Simulation summary

monoclinic ordered ZrSe1.5S1.5 (Pm) | r2SCAN+rVV10 | incompressibility 38 GPa
D022 TaAl3 | DFT (r2SCAN) | formation energy from the elements -0.4 eV atom⁻¹ [measured: formation enthalpy -95.3 kJ/mol, or -0.247 eV/atom (298 K, Knudsen effusion mass spectrometry)]
Au2MoS4 (C2/m) | r2SCAN+rVV10 | formation energy from the elements -0.4 eV atom⁻¹
orthorhombic ZrGeTe3Se (Cmc2_1) | r2SCAN+rVV10 shifted to the HSE06 gap | index of refraction for a-polarized light (589 nm) 4.02 | refractive index along the b axis at 589 nm 3.79 | refractive index at 589 nm for light polarized along c 4.16
Cs2PbNpS4 (P2/m) | r2SCAN+rVV10 | hull distance 0.0 meV/atom | E_coh 4.22 eV atom⁻¹ | density 5.69 g/cm^3 | formation energy with SOC -1.451 eV atom⁻¹
Sr2NiZn3 (Pmm2) | DFT (r2SCAN) | number of electrons in occupied 3d states per Ni atom 9.2 | EF-referenced center of mass of the occupied Ni 3d partial DOS -1.40 eV | number of electrons in occupied 3d states per Zn atom 10 | EF-referenced center of mass of the occupied Zn 3d partial DOS -7.43 eV
monoclinic Ir3Si5(010) (P2_1/c) | DFT (r2SCAN) | E_surf 1.9 J/m2
trigonal AcMgIO6 (P312) | DFT (r2SCAN) | splitting of the top two valence bands 0.03 eV
tetragonal Sr2Ag5Zn2 (P4/mmm) | DFT (r2SCAN) | calculated E_gap 0.0 eV
Mo2C (Pbcn), O substituting for C, 1 in 8 | AM05 | electronic density of states near the Fermi level (within about 0.4 eV) 0.613 states/eV per atom
Y5RuRh4 (P4/mmm) | DFT (r2SCAN) | lightness in the CIE L*a*b* color space 72 | CIE a* 5 | b* (CIELAB color) 10 | chroma (C*ab) 12
rhombohedral KCd4P3 (R-3m) | DFT (r2SCAN) | dimensionless Fröhlich coupling strength for electrons 0.446 | electron polaron stabilization energy 10 meV | polaronic electron mass 0.083 m_e | hole–LO-phonon Fröhlich coupling αh 0.947 | hole polaron stabilization energy 22 meV | hole-polaron mass m_pol 0.52 m_e
tetragonal Rh2PtInB (P4/mmm) | DFT (r2SCAN) | calculated SOC-corrected band gap 0.00 eV
monoclinic CaTi2O5 (C2) | hybrid DFT (HSE06) | calculated E_gap 3.6 eV
rhombohedral CuSiSbS (R3m) | AFQMC | E_coh 3.806 eV atom⁻¹
cubic SrYB12 (Fm-3m) | DFT (r2SCAN) | lightness in the CIE L*a*b* color space 52 | CIE a* -7 | b* (CIELAB color) -13 | chroma (C*ab) 14
trigonal BaCa2Sb2 (P-3m1) | hybrid DFT (HSE06) | calculated E_gap 1.7 eV
Fm-3m MnS(100) on Fm-3m SrCl2(110) | r2SCAN+rVV10 with HSE06 band edges | valence band discontinuity ΔEv (positive if higher in the film) 2.65 eV | conduction band discontinuity ΔEc (positive if higher in the film) -1.17 eV
Sc2Pt3In (P-3m1) | DFT (r2SCAN) | incompressibility 152 GPa
RbCuUSe3 (Cmcm) | r2SCAN+rVV10 | Cu atomic magnetic moment μ(Cu) -0.05 μ_B | U atomic magnetic moment μ(U) 2.01 μ_B
B4NP2As (R3m) | DFT-PBEsol | formation energy from the elements -0.2 eV atom⁻¹
orthorhombic ordered YIn1.5Ga1.5 (Pmmm) | DFT (r2SCAN) | ρλ along the worst axis 15.1 ×10⁻¹⁶ Ω m²
tetragonal LiSr2AgO4 (P4/mmm) | DFT (r2SCAN) | V/N 14 Å3/atom
tetragonal YCuIn2 (I4/mmm) | DFT (r2SCAN) | Im ε_inter at ħω = 3 eV 12 | Im ε_inter at ħω = 5 eV 7.5
V6CuAu (Pm-3) | DFT-PBEsol | maximum atom-resolved spin moment 0.163 μ_B | Poisson's ratio (Hill) 0.324 | longitudinal wave velocity of the polycrystalline aggregate 5.930 km s⁻¹ | polycrystalline transverse sound velocity 3.026 km s⁻¹ | θD from elastic constants 426.4 K
orthorhombic Fr2PdP2 (Cmcm) | hybrid DFT (HSE06) | calculated E_gap 1.4 eV
monoclinic ScCo3P2 (C2/m) | DFT (r2SCAN) | average net Bader charge per Sc atom 1.64 e | average net Bader charge per Co atom -0.04 e | average net Bader charge per P atom -0.76 e
SrLa2F8 (Cm), electrons | r2SCAN with spin–orbit coupling (remark: The electrons are so heavy that they may hop rather than move in bands, which the calculation assumes) | maximum power factor per unit relaxation time (PF/τ) at room temperature 1.5 ×10¹⁰ W/(m K² s) | maximum power factor per unit relaxation time (PF/τ) at 600 K 1.3 ×10¹⁰ W/(m K² s) | maximum power factor per unit relaxation time (PF/τ) at 900 K 1.1 ×10¹⁰ W/(m K² s)
Fe2VS3 (P21/m) | r2SCAN+rVV10 | b-axis hole mass mh,b 1.0 m_e | mh at 4° to the (100) plane normal 2.6 m_e | mh at 4° to [001] 32 m_e
triclinic Cs9Rb10In(N3)20 (P1) | r2SCAN+rVV10 | formation energy from the elements -0.2 eV atom⁻¹
monoclinic Ga(SO4)(OH) (C2/c) | r2SCAN shifted to the HSE06 gap | refractive index at 589 nm for light polarized almost perpendicular to the bc plane 1.66 | refractive index (589 nm, 7° from c) 1.67 | refractive index along the b axis at 589 nm 1.68
Cs2BeBr4 (Pnma) | r2SCAN+rVV10 | formation energy from the elements -1.8 eV atom⁻¹